Calculated properties

| compound | space group | case | functional | formation energy at the VBM for charge state 0 [eV] | formation energy at the VBM for charge state -1 [eV] |
|---|---|---|---|---|---|
| IrPTe | Pbca | Ge on P's site, in the growth that favours it most | r2SCAN with HSE06 band edges | 1.19 | 1.20 |